Computed values

stannite-type Cu2MnGeSe4 by PET-OMat-S (machine-learned potential) -> second-order elastic constant C44 30.03 GPa, Poisson's ratio (Hill) 0.329, isotropic aggregate VP 4.107 km/s, vt (polycrystal) 2.071 km/s, Debye temperature from elastic wave velocities 243.8 K